Calculated properties

formula; symmetry; system; theory; lowest static phonon frequency in the superlattice at 300 K (SCPH, PBEsol-corrected potential) [cm⁻¹]; static frequency ω of the lowest-lying unit-cell-doubling phonon at T = 300 K by SCPH on a PBEsol-corrected potential [cm⁻¹]; static frequency of the lowest zone-centre optic mode at 300 K from SCPH using a potential corrected to PBEsol [cm⁻¹]; degree of anharmonicity at 300 K from SCPH with a PBEsol-corrected machine-learning potential; vibrational free energy at 300 K (SCPH, PBEsol-corrected ML potential) [meV/atom]; SCPH phonon entropy at 300 K using a machine-learned potential corrected to PBEsol [J/(mol K)]
cubic KTaF6; Fm-3m; temperature: 300; self-consistent phonons (a learned potential corrected by PBEsol, on DFT's structure as the potential relaxed it when warm); 12; 17; 17; 0.38; -10.1; 256.8